Computed values

r2SCAN meta-GGA predicts that Cu₄Au₃Ge (space group P4/mmm) has a N(EF) with SOC of 0.29 per eV per atom.